First-principles data

GaCa4Sb (space group R-3m); DFT-LDA; volume of the unit cell (hexagonal axes) 566.1 Å³; number of atoms in the cell 18
ordered Sn0.5Ge0.5 (space group P3m1); MACE-MPA-0+D3(BJ) (machine-learned potential); cell volume V 223.6 Å³; number of atoms in the cell 8
IrBaAs2 (space group Cmcm); r2SCAN+rVV10; unit cell volume 362.1 Å³; number of atoms in the cell 16
Pt (space group R-3m); r2SCAN+D3(BJ); unit cell volume (hexagonal axes) 136.3 Å³; number of atoms in the cell 9
α-KHF2 (space group I4/mcm); rev-vdW-DF2; unit cell volume 216.0 Å³; number of formula units Z 4
Al4GaIn2PAs6 (space group Cm); GGA-PBE; conventional cell volume 691.6 Å³; number of formula units Z 2
TcBi3Ag20OF31 (space group Cm); r²SCAN; cell volume (Z = 2) 1644 Å³; volume per atom 14.68 Å³
Pd2Co2Si (space group Cmmm); PET-OMat-S (machine-learned potential); cell volume (Z = 2) 137.6 Å³
MnRb3H5 (space group I4/mcm); r²SCAN; unit cell volume (36 atoms) 753.8 Å³
Cu5Si (space group Cmmm); r²SCAN; unit cell volume 138.6 Å³; number of atoms in the cell 12
ScCdRbSe3 (space group Cmcm); GGA-PBEsol; unit-cell volume 656.2 Å³; number of atoms in the cell 24
Ga7InAg16B8Se32 (space group I-4); HSE; unit-cell volume 2849 Å³; number of formula units Z 2